Simulation summary

At the EAM (force field) level, CoPt3Ni2 (space group C2/m, monoclinic) shows a unit cell volume (12 atoms) of 152.9 Å³.